DFT results

NaCl-type TbS
functional: r²SCAN
conventional cell volume (Z = 4): 169.8 Å³

alpha-Hg3S2Cl2 [I213]
functional: r²SCAN+rVV10
unit-cell volume (Z = 4): 715.7 Å³